Q: What does r²SCAN give for Cr2TeSe2 in Immm?
A: The average atomic basin volume of chromium from Bader analysis is 11.4 Å³, the average atomic basin volume of tellurium from Bader analysis is 38.3 Å³ and the average atomic basin volume of selenium from Bader analysis is 27.4 Å³.

Task: estimate the r²SCAN result for Mg4PtGa3 in Pmm2.
Answer: stiffness coefficient c44 58.1 GPa, stiffness coefficient c55 17.7 GPa and stiffness coefficient c66 37.1 GPa

Q: What does HSE06 give for N on As's site next to Si on Ga's site in zinc-blende GaAs in F-43m?
A: The association energy for (N_As–Si_Ga)^• formed from N_As^× + Si_Ga^• (positive means attraction) is -0.10 eV and the association energy for (N_As–Si_Ga)′ formed from N_As^× + Si_Ga^• + 2 e⁻ (positive means attraction) is 0.24 eV.

Q: What does r²SCAN give for ZrNbF6 in Fm-3m?
A: The crystallographic density Dx is 3.447 g cm⁻³ and the unit-cell parameter a is 8.313 Å.

Task: estimate the r²SCAN result for SrRu3O9 in P21/m.
Answer: formation energy per atom -1.38 eV per atom

Q: What does r²SCAN+U give for ScGa2MoO6 in C2/c (at 600 K)?
A: The 100 × F_cubic/F_harmonic at classical thermal displacements is 23, the four-phonon percentage of the total scattering rate of heat-carrying phonons is 7 and the tunnelling contribution as a percentage of thermal conductivity is 6.

Q: What does r²SCAN give for Ta2C (tantalum hemicarbide) in P-31m?
A: The D(E) averaged from about 0.2 eV below to about 0.2 eV above EF is 0.320 states/eV per atom.

In the lab, CaTaO2N (perovskite, Pnma) shows a band gap of 2.4 eV.
Task: estimate the r²SCAN result for CaTaO2N (calcium tantalum oxynitride) in P21/c.
Answer: theoretical band gap 1.59 eV

Task: estimate the r²SCAN result for MgTiNi2Sb2 in I-42d.
Answer: Pugh ratio (K/G) 1.60, longitudinal speed of sound 5.59 km s⁻¹, transverse elastic wave velocity vt 3.26 km s⁻¹, average sound speed v_avg 3.62 km s⁻¹, characteristic Debye temperature Θ 414 K and minimum lattice thermal conductivity 1.0 W/(m K)

Q: What does r²SCAN give for Os deposited on diamond (110)?
A: The interfacial energy is 4.71 J m-2.

Q: What does r²SCAN+rVV10 give for Rb3Ti3P7S25 in P63?
A: The formation energy per atom is -0.80 eV per atom.

Q: What does PBEsol give for Al3PAs2 in I-4m2?
A: The harmonic mean of the directional hole effective masses is 0.268 m_e, the GH is 41.45 GPa, the E_VRH is 105.4 GPa, the stiffness matrix element C11 is 141.0 GPa and the stiffness matrix element C12 is 32.37 GPa.